formula & symmetry & method & remark & result \\
\hline
orthorhombic CaSn$_4$Te$_5$ & Immm, no. 71 & HSE06 + spin-orbit coupling & - & relaxation-time-normalized electrical conductivity of the undoped crystal parallel to the a axis at 300 K 0.00042 ×10¹⁸ per Ω m s; relaxation-time-normalized electrical conductivity of the undoped crystal parallel to the a axis at 600 K 0.069 ×10¹⁸ per Ω m s; relaxation-time-normalized electrical conductivity of the undoped crystal parallel to the a axis at 900 K 0.56 ×10¹⁸ per Ω m s; intrinsic σ/τ along b at 300 K 0.00061 ×10¹⁸ per Ω m s; intrinsic σ/τ along b at 600 K 0.10 ×10¹⁸ per Ω m s; intrinsic σ/τ along b at 900 K 0.84 ×10¹⁸ per Ω m s \\
monoclinic CuGaTeS & Cc, no. 9 & HSE06 + spin-orbit coupling & - & undoped electrical conductivity over relaxation time along the best-conducting direction at 900 K 0.00029 ×10¹⁸ per Ω m s; undoped σ/τ along the second-best conducting axis at 900 K 0.00024 ×10¹⁸ per Ω m s; σ$_3$/τ (undoped, 900 K) 0.00022 ×10¹⁸ per Ω m s \\
orthorhombic AgGaTeSe & I2$_1$2$_1$2$_1$, no. 24 & HSE06 + spin-orbit coupling & - & σ/τ at zero doping and T = 600 K 2.8e-05 ×10¹⁸ per Ω m s; σ/τ at zero doping and T = 900 K 0.0026 ×10¹⁸ per Ω m s \\
monoclinic Cu$_2$ZrSeS$_2$ & C2/m, no. 12 & r2SCAN + spin-orbit coupling & The undoped crystal's own electrons and holes change the coefficient by 10 μV/K or more up to 10¹⁸ per cm³ at 600 K and up to 10¹⁹ at 900 K, and the second set's often at heavier doping and lower temperature too. Those values hang on the gap, and on giving electrons and holes the same relaxation time. r2SCAN usually makes a gap too narrow. HSE06 gives these bands a gap of 1.23 eV & undoped electrical conductivity over relaxation time along the best-conducting direction at 600 K 0.014 ×10¹⁸ per Ω m s; undoped electrical conductivity over relaxation time along the best-conducting direction at 900 K 0.24 ×10¹⁸ per Ω m s; undoped σ/τ along the second-best conducting axis at 600 K 0.0045 ×10¹⁸ per Ω m s; undoped σ/τ along the second-best conducting axis at 900 K 0.076 ×10¹⁸ per Ω m s; σ$_3$/τ (undoped, 600 K) 0.0029 ×10¹⁸ per Ω m s; σ$_3$/τ (undoped, 900 K) 0.044 ×10¹⁸ per Ω m s \\
tetragonal AgCuHgSnS$_4$ & I$\bar{4}$, no. 82 & r2SCAN + spin-orbit coupling & The undoped crystal's own electrons and holes change the coefficient by 10 μV/K or more up to 10¹⁹ per cm³ at 300 K, up to 10²⁰ at 600 K and up to 10²⁰ at 900 K, and the second set's often at heavier doping and lower temperature too. Those values, of which some even have their sign reversed, hang on the gap, and on giving electrons and holes the same relaxation time. r2SCAN usually makes a gap too narrow. HSE06 gives these bands a gap of 0.72 eV & relaxation-time-normalized electrical conductivity of the undoped crystal parallel to the a axis at 300 K 0.47 ×10¹⁸ per Ω m s; relaxation-time-normalized electrical conductivity of the undoped crystal parallel to the a axis at 600 K 1.5 ×10¹⁸ per Ω m s; relaxation-time-normalized electrical conductivity of the undoped crystal parallel to the a axis at 900 K 3.1 ×10¹⁸ per Ω m s; σ$_{cc}$/τ at zero doping and T = 300 K 0.45 ×10¹⁸ per Ω m s; σ$_{cc}$/τ at zero doping and T = 600 K 1.6 ×10¹⁸ per Ω m s; σ$_{cc}$/τ at zero doping and T = 900 K 3.2 ×10¹⁸ per Ω m s \\
hexagonal Rb$_2$Se$_2$ & P$\bar{6}$2m, no. 189 & r2SCAN + spin-orbit coupling & The undoped crystal's own electrons and holes change the coefficient by 10 μV/K or more up to 10¹⁹ per cm³ at 900 K, and the second set's often at heavier doping and lower temperature too. Those values hang on the gap, and on giving electrons and holes the same relaxation time. r2SCAN usually makes a gap too narrow. HSE06 gives these bands a gap of 1.74 eV & relaxation-time-normalized electrical conductivity of the undoped crystal parallel to the a axis at 600 K 4.3e-05 ×10¹⁸ per Ω m s; relaxation-time-normalized electrical conductivity of the undoped crystal parallel to the a axis at 900 K 0.0021 ×10¹⁸ per Ω m s; σ$_{cc}$/τ at zero doping and T = 600 K 0.00077 ×10¹⁸ per Ω m s; σ$_{cc}$/τ at zero doping and T = 900 K 0.058 ×10¹⁸ per Ω m s \\
Cd2SnSiP4 & I-4 & r2SCAN + spin-orbit coupling & - & relaxation-time-normalized electrical conductivity of the undoped crystal parallel to the a axis at 900 K 0.00049 ×10¹⁸ per Ω m s; σ$_{cc}$/τ at zero doping and T = 900 K 0.00042 ×10¹⁸ per Ω m s \\
orthorhombic ZrSe$_5$ & Cmcm, no. 63 & HSE06 + spin-orbit coupling & - & relaxation-time-normalized electrical conductivity of the undoped crystal parallel to the a axis at 300 K 0.34 ×10¹⁸ per Ω m s; relaxation-time-normalized electrical conductivity of the undoped crystal parallel to the a axis at 600 K 4.7 ×10¹⁸ per Ω m s; relaxation-time-normalized electrical conductivity of the undoped crystal parallel to the a axis at 900 K 13 ×10¹⁸ per Ω m s; intrinsic σ/τ along b at 300 K 0.0017 ×10¹⁸ per Ω m s; intrinsic σ/τ along b at 600 K 0.022 ×10¹⁸ per Ω m s; intrinsic σ/τ along b at 900 K 0.057 ×10¹⁸ per Ω m s \\
monoclinic MoAl$_3$ & C2/m, no. 12 & HSE06 + spin-orbit coupling & - & σ/τ at zero doping and T = 300 K 0.29 ×10¹⁸ per Ω m s; σ/τ at zero doping and T = 600 K 1.9 ×10¹⁸ per Ω m s; σ/τ at zero doping and T = 900 K 4.3 ×10¹⁸ per Ω m s \\
Ag₂MgSiTe₄ & I4̄2m & HSE06 + spin-orbit coupling & - & σ/τ at zero doping and T = 600 K 1.7e-05 ×10¹⁸ per Ω m s; σ/τ at zero doping and T = 900 K 0.0020 ×10¹⁸ per Ω m s \\
tetragonal HfCuGe & I4/mmm, no. 139 & HSE06 + spin-orbit coupling & - & relaxation-time-normalized electrical conductivity of the undoped crystal parallel to the a axis at 300 K 470 ×10¹⁸ per Ω m s; relaxation-time-normalized electrical conductivity of the undoped crystal parallel to the a axis at 600 K 470 ×10¹⁸ per Ω m s; relaxation-time-normalized electrical conductivity of the undoped crystal parallel to the a axis at 900 K 470 ×10¹⁸ per Ω m s; σ$_{cc}$/τ at zero doping and T = 300 K 320 ×10¹⁸ per Ω m s; σ$_{cc}$/τ at zero doping and T = 600 K 320 ×10¹⁸ per Ω m s; σ$_{cc}$/τ at zero doping and T = 900 K 320 ×10¹⁸ per Ω m s \\
hexagonal LaCuSi & P6$_3$/mmc, no. 194 & HSE06 + spin-orbit coupling & - & σ/τ at zero doping and T = 300 K 140 ×10¹⁸ per Ω m s; σ/τ at zero doping and T = 600 K 140 ×10¹⁸ per Ω m s; σ/τ at zero doping and T = 900 K 140 ×10¹⁸ per Ω m s \\
trigonal CaZn$_2$As$_2$ & P$\bar{3}$m1, no. 164 & r2SCAN + spin-orbit coupling & The undoped crystal's own electrons and holes change the coefficient by 10 μV/K or more up to 10¹⁸ per cm³ at 900 K, and the second set's often at heavier doping and lower temperature too. Those values hang on the gap, and on giving electrons and holes the same relaxation time. r2SCAN usually makes a gap too narrow. HSE06 gives these bands a gap of 1.18 eV & σ/τ at zero doping and T = 600 K 0.0023 ×10¹⁸ per Ω m s; σ/τ at zero doping and T = 900 K 0.062 ×10¹⁸ per Ω m s \\
monoclinic ScSbSe$_3$ & P2$_1$/m, no. 11 & HSE06 + spin-orbit coupling & - & undoped electrical conductivity over relaxation time along the best-conducting direction at 600 K 0.00021 ×10¹⁸ per Ω m s; undoped electrical conductivity over relaxation time along the best-conducting direction at 900 K 0.012 ×10¹⁸ per Ω m s; undoped σ/τ along the second-best conducting axis at 600 K 0.00019 ×10¹⁸ per Ω m s; undoped σ/τ along the second-best conducting axis at 900 K 0.0094 ×10¹⁸ per Ω m s; σ$_3$/τ (undoped, 600 K) 8e-05 ×10¹⁸ per Ω m s; σ$_3$/τ (undoped, 900 K) 0.0039 ×10¹⁸ per Ω m s \\
CdP2 & Pna21 & r2SCAN + spin-orbit coupling & - & relaxation-time-normalized electrical conductivity of the undoped crystal parallel to the a axis at 900 K 0.00036 ×10¹⁸ per Ω m s; intrinsic σ/τ along b at 900 K 0.00051 ×10¹⁸ per Ω m s; σ$_{cc}$/τ at zero doping and T = 900 K 0.00066 ×10¹⁸ per Ω m s \\
orthorhombic CuInZrSe$_3$ & Cmcm, no. 63 & r2SCAN + spin-orbit coupling & The undoped crystal's own electrons and holes change the coefficient by 10 μV/K or more up to 10¹⁹ per cm³ at 600 K and up to 10²⁰ at 900 K, and the second set's often at heavier doping and lower temperature too. Those values hang on the gap, and on giving electrons and holes the same relaxation time. r2SCAN usually makes a gap too narrow. HSE06 gives these bands a gap of 0.78 eV & relaxation-time-normalized electrical conductivity of the undoped crystal parallel to the a axis at 300 K 0.00062 ×10¹⁸ per Ω m s; relaxation-time-normalized electrical conductivity of the undoped crystal parallel to the a axis at 600 K 0.19 ×10¹⁸ per Ω m s; relaxation-time-normalized electrical conductivity of the undoped crystal parallel to the a axis at 900 K 1.6 ×10¹⁸ per Ω m s; intrinsic σ/τ along b at 300 K 0.00030 ×10¹⁸ per Ω m s; intrinsic σ/τ along b at 600 K 0.058 ×10¹⁸ per Ω m s; intrinsic σ/τ along b at 900 K 0.40 ×10¹⁸ per Ω m s \\